Calculated properties

Valence-band holes in Mg$_6$SiSn$_2$ (Immm, No. 71) was studied in HSE06+SOC, where its maximum power factor per unit relaxation time (PF/τ) for Seebeck magnitudes ≥ 100 μV/K at room temperature equals 8.6 ×10¹⁰ W/(m K² s). Electrons as charge carriers in monoclinic fergusonite-type holmium niobate was studied in DFT-HSE06, where its maximum PF/τ at room temperature equals 17 ×10¹⁰ W/(m K² s), its maximum PF/τ at 600 K equals 37 ×10¹⁰ W/(m K² s) and its maximum PF/τ at 900 K equals 44 ×10¹⁰ W/(m K² s). Electrons as charge carriers in cesium hexafluoroantimonate (R$\bar{3}$, No. 148) was studied in HSE06+SOC, where its maximum PF/τ at room temperature equals 3.6 ×10¹⁰ W/(m K² s), its maximum PF/τ at 600 K equals 9.4 ×10¹⁰ W/(m K² s) and its maximum PF/τ at 900 K equals 16 ×10¹⁰ W/(m K² s). Within HSE06+SOC, holes in CdZnS2 (Pmc21) is found to have a maximum power factor per unit relaxation time (PF/τ) for Seebeck magnitudes ≥ 100 μV/K at room temperature of 7.8 ×10¹⁰ W/(m K² s). Electrons as charge carriers in AgBiP$_2$S$_6$ (P$\bar{1}$, No. 2) was studied in r²SCAN+SOC (remark: The undoped crystal's own electrons and holes change the coefficient by 10 μV/K or more up to 10¹⁸ per cm³ at 900 K, and the second set's often at heavier doping and lower temperature too. Those values hang on the gap, and on giving electrons and holes the same relaxation time. r2SCAN usually makes a gap too narrow. HSE06 gives these bands a gap of 1.56 eV), where its maximum PF/τ at room temperature equals 3.0 ×10¹⁰ W/(m K² s), its maximum PF/τ at 600 K equals 7.1 ×10¹⁰ W/(m K² s) and its maximum PF/τ at 900 K equals 9.4 ×10¹⁰ W/(m K² s). Holes in Tl4V2O7 (P-3m1) was studied in HSE06+SOC, where its maximum PF/τ at room temperature equals 3.4 ×10¹⁰ W/(m K² s), its maximum PF/τ at 600 K equals 9.8 ×10¹⁰ W/(m K² s) and its maximum PF/τ at 900 K equals 18 ×10¹⁰ W/(m K² s). Valence-band holes in AgFSeSr (P4/nmm, No. 129) was studied in r²SCAN+SOC, where its maximum PF/τ at room temperature equals 9.4 ×10¹⁰ W/(m K² s), its maximum PF/τ at 600 K equals 25 ×10¹⁰ W/(m K² s) and its maximum PF/τ at 900 K equals 38 ×10¹⁰ W/(m K² s). Within HSE06+SOC, valence-band holes in Cd$_4$OS$_3$ (Pmn2$_1$, No. 31) is found to have a maximum PF/τ at room temperature of 11 ×10¹⁰ W/(m K² s), a maximum PF/τ at 600 K of 28 ×10¹⁰ W/(m K² s) and a maximum PF/τ at 900 K of 42 ×10¹⁰ W/(m K² s). Within r²SCAN+SOC, electrons as charge carriers in sodium hexanitrorhodate(III) (R$\bar{3}$m, No. 166) (remark: The electrons are so heavy that they may hop rather than move in bands, which the calculation assumes) is found to have a maximum PF/τ at room temperature of 11 ×10¹⁰ W/(m K² s), a maximum PF/τ at 600 K of 9.0 ×10¹⁰ W/(m K² s) and a maximum PF/τ at 900 K of 7.9 ×10¹⁰ W/(m K² s). Within r²SCAN+SOC, electrons as charge carriers in cesium zirconate (Cmcm, No. 63) is found to have a maximum PF/τ at room temperature of 5.9 ×10¹⁰ W/(m K² s), a maximum PF/τ at 600 K of 16 ×10¹⁰ W/(m K² s) and a maximum PF/τ at 900 K of 26 ×10¹⁰ W/(m K² s). Within r²SCAN+SOC, electrons as charge carriers in Cl$_9$Cs$_5$Nb$_2$S$_4$ (Immm, No. 71) (remark: The electrons are so heavy that they may hop rather than move in bands, which the calculation assumes) is found to have a maximum PF/τ at room temperature of 6.0 ×10¹⁰ W/(m K² s), a maximum PF/τ at 600 K of 8.2 ×10¹⁰ W/(m K² s) and a maximum PF/τ at 900 K of 8.4 ×10¹⁰ W/(m K² s). Within HSE06+SOC, holes in Na2PdF4 (P21/c) is found to have a maximum PF/τ at room temperature of 21 ×10¹⁰ W/(m K² s), a maximum PF/τ at 600 K of 31 ×10¹⁰ W/(m K² s) and a maximum PF/τ at 900 K of 36 ×10¹⁰ W/(m K² s). Within HSE06+SOC, electrons as charge carriers in silver fluoride (Pm$\bar{3}$m, No. 221) is found to have a maximum PF/τ at room temperature of 2.5 ×10¹⁰ W/(m K² s), a maximum PF/τ at 600 K of 7.0 ×10¹⁰ W/(m K² s) and a maximum PF/τ at 900 K of 13 ×10¹⁰ W/(m K² s). Within HSE06+SOC, electrons in Sr2PN3 (Cmce) is found to have a maximum power factor per unit relaxation time (PF/τ) for Seebeck magnitudes ≥ 100 μV/K at room temperature of 7.1 ×10¹⁰ W/(m K² s). Electrons as charge carriers in lead palladium oxide (Imma, No. 74) was studied in r²SCAN+SOC (remark: The undoped crystal's own electrons and holes change the coefficient by 10 μV/K or more up to 10²⁰ per cm³ at 300 K, up to 10²⁰ at 600 K and up to 10²⁰ at 900 K, and the second set's often at heavier doping and lower temperature too. Those values, of which some even have their sign reversed, hang on the overlap, and on giving electrons and holes the same relaxation time. r2SCAN can close a real gap. HSE06 gives these bands a gap of 0.94 eV), where its maximum power factor per unit relaxation time (PF/τ) for Seebeck magnitudes ≥ 100 μV/K at room temperature equals 7.4 ×10¹⁰ W/(m K² s). Valence-band holes in Li$_2$Nb$_4$O$_{11}$ (C2/m, No. 12) was studied in HSE06+SOC (remark: The holes are so heavy that they may hop rather than move in bands, which the calculation assumes), where its maximum PF/τ at room temperature equals 14 ×10¹⁰ W/(m K² s), its maximum PF/τ at 600 K equals 16 ×10¹⁰ W/(m K² s) and its maximum PF/τ at 900 K equals 16 ×10¹⁰ W/(m K² s). Within r²SCAN+SOC, electrons as charge carriers in Br$_5$InSn$_2$ (I4/mcm, No. 140) is found to have a maximum power factor per unit relaxation time (PF/τ) for Seebeck magnitudes ≥ 100 μV/K at 600 K of 15 ×10¹⁰ W/(m K² s). Valence-band holes in CdCu$_2$GeSe$_2$Te$_2$ (C2, No. 5) was studied in HSE06+SOC, where its maximum PF/τ at room temperature equals 5.6 ×10¹⁰ W/(m K² s), its maximum PF/τ at 600 K equals 22 ×10¹⁰ W/(m K² s) and its maximum PF/τ at 900 K equals 45 ×10¹⁰ W/(m K² s). Within HSE06+SOC, valence-band holes in ordered Mg$_2$Sn$_{0.5}$Ge$_{0.5}$ (R$\bar{3}$m, No. 166) is found to have a maximum PF/τ at room temperature of 6.4 ×10¹⁰ W/(m K² s), a maximum PF/τ at 600 K of 22 ×10¹⁰ W/(m K² s) and a maximum PF/τ at 900 K of 45 ×10¹⁰ W/(m K² s). Holes in CdZnSe2 (P-4m2) was studied in r²SCAN+SOC, where its maximum PF/τ at room temperature equals 6.9 ×10¹⁰ W/(m K² s), its maximum PF/τ at 600 K equals 24 ×10¹⁰ W/(m K² s) and its maximum PF/τ at 900 K equals 50 ×10¹⁰ W/(m K² s). Within r²SCAN+SOC, electrons as charge carriers in Ba$_5$Bi$_2$O$_2$ (P4/mmm, No. 123) (remark: The undoped crystal's own electrons and holes change the coefficient by 10 μV/K or more up to 10¹⁸ per cm³ at 300 K, up to 10¹⁹ at 600 K and up to 10²⁰ at 900 K, and the second set's often at heavier doping and lower temperature too. Those values, of which some even have their sign reversed, hang on the gap, and on giving electrons and holes the same relaxation time. r2SCAN usually makes a gap too narrow. HSE06 gives these bands a gap of 0.16 eV) is found to have a maximum PF/τ at room temperature of 2.4 ×10¹⁰ W/(m K² s), a maximum PF/τ at 600 K of 6.2 ×10¹⁰ W/(m K² s) and a maximum PF/τ at 900 K of 11 ×10¹⁰ W/(m K² s). Electrons in beta-NaVO3 (Pnma) was studied in HSE06+SOC (remark: The electrons are so heavy that they may hop rather than move in bands, which the calculation assumes), where its maximum PF/τ at room temperature equals 19 ×10¹⁰ W/(m K² s), its maximum PF/τ at 600 K equals 31 ×10¹⁰ W/(m K² s) and its maximum PF/τ at 900 K equals 35 ×10¹⁰ W/(m K² s). Within r²SCAN+SOC, electrons in Sr2GeSe2S2 (Ama2) is found to have a maximum PF/τ at room temperature of 2.9 ×10¹⁰ W/(m K² s), a maximum PF/τ at 600 K of 7.4 ×10¹⁰ W/(m K² s) and a maximum PF/τ at 900 K of 11 ×10¹⁰ W/(m K² s). Valence-band holes in AsNbO$_5$ (P4/n, No. 85) was studied in r²SCAN+SOC, where its maximum PF/τ at room temperature equals 27 ×10¹⁰ W/(m K² s), its maximum PF/τ at 600 K equals 44 ×10¹⁰ W/(m K² s) and its maximum PF/τ at 900 K equals 51 ×10¹⁰ W/(m K² s).